DFT results

Crystal	Space group	Method	Ratio of bulk to shear moduli (K/G)	Longitudinal elastic wave velocity (v$_{l}$) [km/s]	v$_{t}$ [km/s]	Average sound velocity [km/s]	θ$_{D}$ [K]	Minimum lattice thermal conductivity [W m-1 K-1]
CoAsTe	Pmn21	DFT-r2SCAN	1.37	5.35	3.25	3.59	405	0.94